Simulation summary

r²SCAN+U run on CuBa3Sb2O9 (space group #12) finished: cell volume (30 atoms) = 410.4 Å³
r2SCAN run on InAgLa2 (space group #225) finished: cell volume (Z = 4) = 477.4 Å³
PBEsol run on Cs2NaInClF5 (space group I4mm) finished: cell volume = 394.4 Å³, number of atoms in the cell = 20
PBEsol run on Ti6BGa2 (space group #189) finished: cell volume (9 atoms) = 134.1 Å³, volume per atom = 14.90 Å³
PET-OMat-S+D3(BJ) (machine-learned potential) run on TiPt2S6 (space group R-3) finished: cell volume (hexagonal axes, Z = 3) = 495.7 Å³
PBEsol run on TiHfC2 (space group #166) finished: cell volume (hexagonal axes) = 133.0 Å³, number of formula units Z = 3, volume per atom = 11.08 Å³
PBE run on Cd4SeTe3 (space group #8) finished: cell volume (16 atoms) = 555.7 Å³
MS0 run on Ru3WN4 (space group #156) finished: cell volume = 88.51 Å³, number of formula units Z = 1
PBE run on FeMnPdNi (space group Pmmm) finished: cell volume = 52.51 Å³, number of formula units Z = 1
r2SCAN run on Zr4CN3 (space group #65) finished: cell volume = 197.2 Å³, number of atoms in the cell = 16
PBEsol run on Cu3Au (space group #166) finished: cell volume (hexagonal axes) = 157.7 Å³, number of atoms in the cell = 12
HSE06 run on Cd2Ta2O7 (space group Fd-3m) finished: cell volume (88 atoms) = 1123 Å³
r2SCAN run on Na2Ge3P3 (space group #12) finished: cell volume = 723.2 Å³, number of atoms in the cell = 32
r2SCAN run on Cs2Cu7Se6 (space group R32) finished: cell volume (hexagonal axes, 45 atoms) = 987.3 Å³, volume per atom = 21.94 Å³
PBEsol run on cubic TiPbO3 (space group #221) finished: cell volume = 60.30 Å³, number of atoms in the cell = 5, volume per atom = 12.06 Å³
PBE+D3(BJ) run on cubic ZnS finished: cell volume = 154.8 Å³, number of atoms in the cell = 8
r²SCAN+rVV10 run on IrNiSe4 (space group #12) finished: cell volume = 228.8 Å³, number of atoms in the cell = 12
PBE run on AgLi (space group #141) finished: cell volume (Z = 4) = 135.5 Å³, volume per atom = 16.93 Å³
PBEsol run on MgO (space group Fm-3m) finished: cell volume = 75.11 Å³, number of formula units Z = 4
PBE run on Al5P2As2Sb (space group #119) finished: cell volume = 473.4 Å³, number of formula units Z = 2
PET-OMat-S (machine-learned potential) run on HfTi2CN2 (space group #156) finished: cell volume (6 atoms) = 63.49 Å³
r²SCAN+SOC run on Zn4CdMgSe2Te4 (space group #21) finished: cell volume (24 atoms) = 680.0 Å³
r2SCAN run on InRh2Hf2 (space group #127) finished: cell volume (10 atoms) = 183.4 Å³, volume per atom = 18.34 Å³
r2SCAN run on AuRh2Nd2Si3 (space group #38) finished: cell volume (Z = 2) = 300.2 Å³, volume per atom = 18.76 Å³
PBEsol run on Au8S (space group #216) finished: cell volume = 685.0 Å³, number of formula units Z = 4
HSE06 run on GaZnCd4 (space group #123) finished: cell volume (Z = 1) = 123.9 Å³
MACE-MPA-0 (machine-learned potential) run on AlInP2 (space group #156) finished: cell volume (16 atoms) = 376.6 Å³, volume per atom = 23.54 Å³
r2SCAN run on BeRuTcY2B3 (space group #7) finished: cell volume (Z = 2) = 207.4 Å³
GFN1-xTB (tight binding) run on GaIn3N3As (space group #156) finished: cell volume = 143.6 Å³, number of atoms in the cell = 8
r²SCAN+rVV10 run on MoOBr4 (space group P1) finished: cell volume (6 atoms) = 155.5 Å³, volume per atom = 25.91 Å³
r2SCAN run on Ti8O2N3 (space group #12) finished: cell volume (Z = 2) = 297.7 Å³, volume per atom = 11.45 Å³
SevenNet-0 (machine-learned potential) run on CdZnBe2Se4 (space group #7) finished: cell volume = 346.3 Å³, number of formula units Z = 2